{"formula": "ScY2Tl3Te6", "sg": "C2/m, monoclinic", "xc": "r²SCAN+rVV10", "n(Te 5s) per atom summed over filled states": 1.7, "mean energy of the filled tellurium 5s states measured from the valence band edge [eV]": -11.42, "n(Te 5p) per atom summed over filled states": 4.6, "mean energy of the filled tellurium 5p states measured from the valence band edge [eV]": -2.89}
{"formula": "Rh2Co3", "sg": "Immm, orthorhombic", "xc": "r²SCAN", "n(Co 3d) per atom summed over filled states": 7.6, "centre of gravity of the occupied Co 3d states with respect to the Fermi energy [eV]": -2.98, "n(Rh 4d) per atom summed over filled states": 8.4, "centre of gravity of the occupied Rh 4d states with respect to the Fermi energy [eV]": -3.05}
{"formula": "NiK2Sb2", "sg": "Cmcm, orthorhombic", "xc": "r²SCAN+rVV10", "n(K 3p) per atom summed over filled states": 6.0, "mean energy of the filled potassium 3p states measured from the valence band edge [eV]": -15.13, "n(Ni 3d) per atom summed over filled states": 9.0, "mean energy of the filled nickel 3d states measured from the valence band edge [eV]": -1.23, "n(Sb 5s) per atom summed over filled states": 1.7, "mean energy of the filled antimony 5s states measured from the valence band edge [eV]": -9.22}
{"formula": "SrWON2", "sg": "Pca21", "xc": "r²SCAN", "n(W 5d) per atom summed over filled states": 3.4, "mean energy of the filled tungsten 5d states measured from the valence band edge [eV]": -4.24, "n(O 2p) per atom summed over filled states": 5.1, "mean energy of the filled oxygen 2p states measured from the valence band edge [eV]": -3.50, "n(N 2p) per atom summed over filled states": 4.2, "mean energy of the filled nitrogen 2p states measured from the valence band edge [eV]": -2.68}
{"formula": "FePd3", "sg": "Pmmn", "xc": "r²SCAN", "n(Fe 3d) per atom summed over filled states": 6.3, "centre of gravity of the occupied Fe 3d states with respect to the Fermi energy [eV]": -3.88, "n(Pd 4d) per atom summed over filled states": 9.4, "centre of gravity of the occupied Pd 4d states with respect to the Fermi energy [eV]": -2.91}
{"formula": "Sn2In2Pd", "sg": "I41/amd, tetragonal", "xc": "r²SCAN", "n(Pd 4d) per atom summed over filled states": 9.3, "centre of gravity of the occupied Pd 4d states with respect to the Fermi energy [eV]": -3.48, "n(In 5s) per atom summed over filled states": 1.4, "centre of gravity of the occupied In 5s states with respect to the Fermi energy [eV]": -4.80, "n(In 5p) per atom summed over filled states": 1.7, "centre of gravity of the occupied In 5p states with respect to the Fermi energy [eV]": -3.93}
{"formula": "Mo6PdTe6", "sg": "C2, monoclinic", "xc": "r²SCAN+rVV10", "n(Te 5p) per atom summed over filled states": 4.2, "centre of gravity of the occupied Te 5p states with respect to the Fermi energy [eV]": -3.05}
{"formula": "CeAgPa2O8", "sg": "F222", "xc": "r²SCAN", "n(Pa 6d) per atom summed over filled states": 1.5, "mean energy of the filled protactinium 6d states measured from the valence band edge [eV]": -4.19, "n(Pa 5f) per atom summed over filled states": 1.4, "mean energy of the filled protactinium 5f states measured from the valence band edge [eV]": -2.59, "n(O 2p) per atom summed over filled states": 4.6, "mean energy of the filled oxygen 2p states measured from the valence band edge [eV]": -2.94}
{"formula": "Ga2CaBa2As4", "sg": "C2/m, monoclinic", "xc": "r²SCAN+rVV10", "n(Ba 5p) per atom summed over filled states": 6.0, "mean energy of the filled barium 5p states measured from the valence band edge [eV]": -13.71, "n(Ga 4s) per atom summed over filled states": 1.1, "mean energy of the filled gallium 4s states measured from the valence band edge [eV]": -7.17, "n(Ga 4p) per atom summed over filled states": 1.9, "n(As 4s) per atom summed over filled states": 1.7}
{"formula": "TiLaN2", "sg": "Pmmn, orthorhombic", "xc": "r²SCAN", "n(N 2p) per atom summed over filled states": 4.0, "centre of gravity of the occupied N 2p states with respect to the Fermi energy [eV]": -4.07}
{"formula": "FeCo7Ca12O24", "sg": "P2, monoclinic", "xc": "r²SCAN+U", "n(Co 3d) per atom summed over filled states": 7.0, "mean energy of the filled cobalt 3d states measured from the valence band edge [eV]": -3.21, "n(Fe 3d) per atom summed over filled states": 5.7, "mean energy of the filled iron 3d states measured from the valence band edge [eV]": -5.60, "n(O 2p) per atom summed over filled states": 5.2, "mean energy of the filled oxygen 2p states measured from the valence band edge [eV]": -2.58}
{"formula": "Sr3O2F", "sg": "Cmcm, orthorhombic", "xc": "r²SCAN", "n(O 2p) per atom summed over filled states": 5.4, "centre of gravity of the occupied O 2p states with respect to the Fermi energy [eV]": -4.11, "n(F 2p) per atom summed over filled states": 5.8, "centre of gravity of the occupied F 2p states with respect to the Fermi energy [eV]": -7.59}